DFT results

* SbGa3Se4TeS [Cm]: PET-MAD-S 1.6 (machine-learned potential) (remark: doubtful: the cell and its end members may not have kept one structure) alloy formation enthalpy from the Cm parent compounds SbGa3Se4Te2 and SbGa3Se4S2 22.35 meV atom⁻¹